Calculated properties

matlockite-type calcium hydride bromide
functional: r2SCAN+rVV10
nearest-neighbour Ca–H distance: 2.31 Å
nearest-neighbour Ca–Br distance: 3.01 Å

tetragonal Nb2Pd9Sb (P4/mmm, tetragonal)
functional: r²SCAN
nearest-neighbour Nb–Pd distance: 2.69 Å
first-neighbor distance r(Pd–Pd): 2.75 Å
nearest-neighbour Pd–Sb distance: 2.80 Å

monoclinic Li3PdNp2S6 (C2/m, monoclinic)
functional: r²SCAN
nearest-neighbour Li–S distance: 2.56 Å
nearest-neighbour Pd–S distance: 2.60 Å
nearest-neighbour Np–S distance: 2.66 Å

orthorhombic Bi2ZrS5 (Cmcm, orthorhombic)
functional: r2SCAN+rVV10
nearest-neighbour Zr–S distance: 2.51 Å
nearest-neighbour Bi–S distance: 2.65 Å

orthorhombic Y3Ge4 (Cmcm, orthorhombic)
functional: r²SCAN
first-neighbor distance r(Ge–Ge): 2.59 Å
nearest-neighbour Y–Ge distance: 2.91 Å

monoclinic CuCd2GaS4 (Cm, monoclinic)
functional: r²SCAN
nearest-neighbour Ga–S distance: 2.28 Å
nearest-neighbour Cu–S distance: 2.30 Å
nearest-neighbour Cd–S distance: 2.45 Å

C2H8N2O7V2Zn2 (P21)
functional: r2SCAN+U+rVV10
nearest-neighbour N–H distance: 1.02 Å
nearest-neighbour H–C distance: 1.09 Å
nearest-neighbour V–O distance: 1.65 Å
nearest-neighbour Zn–O distance: 1.93 Å

hexagonal YCuPb (P63mc, hexagonal)
functional: r²SCAN
nearest-neighbour Cu–Pb distance: 2.74 Å
nearest-neighbour Y–Cu distance: 2.93 Å